DFT results

According to DFT-r2SCAN, tetragonal Cu₂GaBSe₄ (I4̄, #82) (temp. 600 K) has a 50% quantile of the κL-weighted phonon frequency distribution for a 100 nm grain size of 46 cm⁻¹ and a 90% quantile of the κL-weighted phonon frequency distribution for a 100 nm grain size of 91 cm⁻¹.
According to DFT-r2SCAN, rhombohedral K₃(B₁₂H₁₂)Br (R3̄m, #166) has an electron occupation of the 3p subshell per potassium atom of 6.0, a DOS-weighted average of E − E_VBM over occupied K 3p states of -12.10 eV, an electron occupation of the 2p subshell per boron atom of 2.5, an electron occupation of the 1s subshell per hydrogen atom of 1.0, a DOS-weighted average of E − E_VBM over occupied H 1s states of -3.01 eV and an electron occupation of the 4p subshell per bromine atom of 5.8.
According to DFT-r2SCAN, hexagonal Sr₂NiZn₂P₃ (P6₃/mmc, #194) has a m(Ni) of 0.18 Bohr magnetons.
At the r²SCAN+U and HSE06 level, orthorhombic SrCaCrF₇ (Pnma, #62) shows an ε∞ of 2.17, an ionic dielectric constant of 4.39, a n of 1.47, a double refraction of 0.031, a reflectance R (hν < Eg) of 0.036 and an electronic polarizability αe of 9.53 Å³ per formula unit.
According to DFT-r2SCAN, tetragonal NiCu₂Au₄ (I4/mmm, #139) has a volume per atom of 16 A^3/atom.
According to r²SCAN+rVV10, tetragonal BaScMgBi₂ (I4̄m2, #119) has an electron occupation of the 6p subshell per bismuth atom of 4.4 and a mean energy of the filled bismuth 6p states measured from the Fermi level of -2.93 eV.
According to PET-MAD-S 1.6 (machine-learned potential), tetragonal InAlSn₂ (P4/mmm, #123) has an elastic constant C11 of 55.59 GPa, an elastic constant C12 of 44.33 GPa, an elastic constant C13 of 41.84 GPa, an elastic constant C33 of 49.94 GPa and an elastic constant C44 of 11.35 GPa.
According to DFT-r2SCAN, hexagonal Mn₂AlC (P6₃/mmc, #194) has a Vzz(Mn) of -0.73 ×10²¹ V/m², an EFG asymmetry parameter η at the Mn site of 0.00, a Mn quadrupolar coupling constant CQ (absolute value) of 5.86 MHz, a highest Mn NQR frequency of 1.76 MHz, a Vzz(Al) of -2.59 ×10²¹ V/m² and an EFG asymmetry parameter η at the Al site of 0.00.